Calculated properties

Q: What does rev-vdW-DF2 give for RbSr(CO3)F (P-6m2, #187)?
A: The volume of the conventional unit cell (7 atoms) is 116.5 Å³.

Task: estimate the MEAM (force field) result for Ti3Pd5 (P4/mmm).
Answer: unit-cell volume 121.8 Å³ and number of atoms in the cell 8

Task: estimate the r²SCAN+D3 result for BaPtCl5 (P-4m2, #115).
Answer: volume of the unit cell (14 atoms) 435.1 Å³ and volume per atom 31.08 Å³

Q: What does MACE-MPA-0 (machine-learned potential) give for Ba2NbTaO6 (P4/mmm, #123)?
A: The volume of the conventional unit cell is 142.3 Å³, the number of formula units Z is 1 and the volume per atom is 14.23 Å³.